Computed values

[DFT-HSE06] HfNb2P (Cmcm), Mo substituting for Hf, 1 in 6: substitution energy E_sub = 1.61 eV
[r²SCAN with spin–orbit coupling] Tl2Na2Se3 (C2/m): r²SCAN bandgap including SOC = 0.54 eV
[a dielectric-dependent hybrid with spin–orbit coupling] β-Al0.75In0.5Ga0.75O3/β-(InxGa1−x)2O3 (x = 0.25) interface grown on β-Al0.75In0.5Ga0.75O3(010) (remark: this method failed a lab check: barrier for holes): valence band lineup (β-Al0.75In0.5Ga0.75O3 measured from β-In0.5Ga1.5O3) = -0.029 eV
[strained cells' levels (r²SCAN, without spin-orbit coupling)] AuCu3O2 (I4132), temperature: 600, bands: hse06, carriers: electrons, doping: 19: deformation potential constant E1 for electrons = 6.3 eV
[DFT-r2SCAN] InPtV6 (Pm-3): reflectance at 450 nm = 60 %, reflectance at 550 nm = 63 %, reflectance at 633 nm = 61 %, reflectance at 650 nm = 62 %
[DFT-r2SCAN] V2Ti2C3 (C2/m): size of the V NMR quadrupolar coupling CQ = 7.98 MHz, highest ν_NQR(V) = 1.66 MHz
[DFT-r2SCAN] Ti0.5Nb1.5GaC (P63/mmc), random alloy: mixing energy = -15.1 meV per atom, regular-solution interaction parameter = -0.161 eV per shared site, ρ = 7.16 g/cm^3, volume in excess of the Vegard's law prediction = -0.2 %
[DFT-HSE06] CuTiSn (P63mc): DOS near EF (about ±0.2 eV) = 0.367 states/eV per atom